Computed values

With r2SCAN+rVV10, we obtain for RbKGeSe3 in P-1 an energy above the convex hull of 0.0 meV atom⁻¹, an E_coh of 3.34 eV per atom and a density of 3.73 g/cm^3.

Calculations on La6BO6N3 in Cmcm, #63 with DFT-r2SCAN yield an energy above the convex hull of 0.0 meV atom⁻¹, an E_coh of 6.74 eV per atom and a density of 6.48 g/cm^3. In the lab, La6BO6N3 (Cmcm) shows a density of 6.437 g/cm³ (orthorhombic, calculated from X-ray cell).

Calculations on Ba6BiSb2I3 in C2/m, #12 with r2SCAN+rVV10 yield an energy above the convex hull of 0.0 meV atom⁻¹, an E_coh of 3.79 eV per atom, a density of 5.04 g/cm^3 and a spin-orbit-corrected formation energy per atom of -1.632 eV per atom.

With DFT-r2SCAN, we obtain for RbSbB2O6 in Pmn21, #31 an energy above the convex hull of 25 meV atom⁻¹, an E_coh of 5.46 eV per atom, a density of 4.04 g/cm^3 and a spin-orbit-corrected formation energy per atom of -2.179 eV per atom.

Calculations on CdScO(AsO4) in C2/c with DFT-r2SCAN yield an energy above the convex hull of 28 meV atom⁻¹, an E_coh of 4.94 eV per atom and a density of 4.94 g/cm^3.

Calculations on YNbON2 in Pmc21, #26 with DFT-r2SCAN yield an energy above the convex hull of 59 meV atom⁻¹, an E_coh of 6.70 eV per atom and a density of 6.04 g/cm^3.

With DFT-r2SCAN, we obtain for Sr2PdUO6 in C2/m, #12 an energy above the convex hull of 68 meV atom⁻¹, an E_coh of 5.80 eV per atom, a density of 6.73 g/cm^3 and a spin-orbit-corrected formation energy per atom of -2.812 eV per atom.

Calculations on LiCaPO4 in P31c, #159 with DFT-r2SCAN yield an energy above the convex hull of 4 meV atom⁻¹, an E_coh of 5.55 eV per atom and a density of 2.91 g/cm^3.

Calculations on Na2CaFeO4 in I-4, #82 with r2SCAN+U yield an energy above the convex hull of 91 meV atom⁻¹ and a density of 3.18 g/cm^3.

With r2SCAN+U, we obtain for Li2YNpF8 in I-4, #82 an energy above the convex hull of 31 meV atom⁻¹ and a density of 5.36 g/cm^3.

Calculations on NH4CdPO4·H2O in Pnma, #62 with r2SCAN+rVV10 yield an energy above the convex hull of 0.0 meV atom⁻¹, an E_coh of 4.05 eV per atom and a density of 3.19 g/cm^3. Measurements on NH4CdPO4(H2O) (orthorhombic) find a density of 3.11 g/cm³.

With DFT-r2SCAN, we obtain for Ca2CdNpO6 in R3, #146 an energy above the convex hull of 30 meV atom⁻¹, an E_coh of 5.53 eV per atom, a density of 6.12 g/cm^3 and a spin-orbit-corrected formation energy per atom of -2.892 eV per atom.

With DFT-r2SCAN, we obtain for Na4CaP6O18 in C2/c, #15 an energy above the convex hull of 6 meV atom⁻¹, an E_coh of 5.19 eV per atom and a density of 2.74 g/cm^3.

With DFT-r2SCAN, we obtain for Ag4GeO5 in I4, #79 an energy above the convex hull of 80 meV atom⁻¹, an E_coh of 3.53 eV per atom and a density of 7.48 g/cm^3.

With r2SCAN+rVV10, we obtain for C32H24N2O2 in C2 an energy above the convex hull of 196 meV atom⁻¹, an E_coh of 5.34 eV per atom and a density of 1.34 g/cm^3.

Calculations on Fr2CuAsBr6 in Fm-3m, #225 with r2SCAN+rVV10 yield an energy above the convex hull of 28 meV atom⁻¹, a density of 5.82 g/cm^3 and a spin-orbit-corrected formation energy per atom of -1.095 eV per atom.